First-principles data

compound & space group & system & functional & remark & result \\
\hline
cubic SeTe$_{3}$Zn$_{4}$ & P-43m & - & r2SCAN and r2SCAN+rVV10 & - & static permittivity 10.2 \\
TiAl2 & P63/mmc & (10-10) surface, 8.8 Å film & r2SCAN+rVV10 & - & density of states within about 0.2 eV of the Fermi level 0.621 states/eV per atom \\
monoclinic BrCl$_{2}$In & C2/m & +1.5% shear deformation between [010] and [001] & HSE06+D3 & - & lowest optical phonon at the zone centre (negative if imaginary) 54.78 cm⁻¹ \\
tetragonal IrNb$_{4}$Ti$_{4}$ & I4/mmm & - & r2SCAN & - & permittivity at 633 nm (ε1) -6.2; permittivity at 633 nm (ε2) 28 \\
orthorhombic Mn$_{3}$PtTi$_{4}$ & Pmmm & - & r2SCAN & - & density 8.27 g/cm³; cohesive energy 4.64 eV/atom; states at Fermi level 0.45 per eV per atom \\
crystalline Pt on amorphous HfO2 & - & - & r2SCAN & a learned potential made the glass; this method failed its lab check & effective work function 5.347 eV \\
orthorhombic B$_{2}$OsYb & Pnma & - & r2SCAN & - & bulk modulus 212 GPa \\
orthorhombic CdLi$_{2}$S$_{4}$Si & Pmn2$_{1}$ & calculated at 300 K & r2SCAN & - & lattice thermal conductivity (a) 6.1 W/(m K); lattice thermal conductivity (b) 3.8 W/(m K); lattice thermal conductivity (c) 5.5 W/(m K) \\
monoclinic BiNa$_{2}$SeTe$_{3}$Y & Pm & ε$_{biax}$ = +2% in the (010) plane, all other strains zero & PBEsol & - & static permittivity 24.2 \\
tetragonal Hf$_{3}$Se$_{2}$ & I4/mmm & - & r2SCAN+rVV10 & - & interband ε2 (3 eV) 8.8; interband ε2 (5 eV) 10 \\
BaSrBi2O6 & P21 & - & r2SCAN & - & quadrupole coupling size (Sr) 35.6 MHz; highest NQR line (Sr) 5.93 MHz \\
SmCuS2 & P21/c & - & r2SCAN & 4f levels left out & theoretical least direct gap 1.41 eV \\
monoclinic B$_{4}$Ni$_{5}$Pr$_{2}$ & C2/m & - & r2SCAN & 4f levels left out & theoretical band gap 0.00 eV \\
rhombohedral Cl$_{6}$HgTl$_{2}$Zr & R3 & - & r2SCAN+rVV10 & - & energy of formation -1.54 eV/atom \\
trigonal HfInNTi & P-3m1 & - & r2SCAN & - & net moment 0.00 μB/atom \\
orthorhombic MoO$_{7}$Sc$_{3}$ & C222$_{1}$ & point defect $\mathrm{V_{Mo}}$[0] & r2SCAN+U & - & change of the net moment by a vacancy -6 μB \\